Computed values

orthorhombic YRhO3 (Pnma, orthorhombic) by DFT-r2SCAN -> heat capacity at 50 K and constant volume 12.5 J/(mol K), heat capacity at 100 K and constant volume 38.5 J/(mol K), heat capacity at 200 K and constant volume 76.0 J/(mol K), heat capacity at 298 K and constant volume 96.0 J/(mol K), heat capacity at 600 K and constant volume 116.0 J/(mol K), heat capacity at 1000 K and constant volume 121.5 J/(mol K)
orthorhombic Na2ZnSi2O6 (Fdd2, orthorhombic) by DFT-r2SCAN -> heat capacity at 50 K and constant volume 31 J/(mol K), heat capacity at 100 K and constant volume 84 J/(mol K), heat capacity at 200 K and constant volume 153 J/(mol K), heat capacity at 298 K and constant volume 192 J/(mol K), heat capacity at 600 K and constant volume 244 J/(mol K), heat capacity at 1000 K and constant volume 262 J/(mol K)
trigonal SrCa2Se3 (P-3m1, trigonal) by r2SCAN+rVV10 -> heat capacity at 50 K and constant volume 49.8 J/(mol K), heat capacity at 100 K and constant volume 105.6 J/(mol K), heat capacity at 200 K and constant volume 136.2 J/(mol K), heat capacity at 298 K and constant volume 143.4 J/(mol K), heat capacity at 600 K and constant volume 148.2 J/(mol K), heat capacity at 1000 K and constant volume 148.8 J/(mol K)
Ho2CdS4 (Fd-3m) by r2SCAN+rVV10 -> heat capacity at 50 K and constant volume 50.4 J/(mol K), heat capacity at 100 K and constant volume 102.9 J/(mol K), heat capacity at 200 K and constant volume 148.4 J/(mol K), heat capacity at 298 K and constant volume 161.7 J/(mol K), heat capacity at 600 K and constant volume 171.5 J/(mol K), heat capacity at 1000 K and constant volume 173.6 J/(mol K)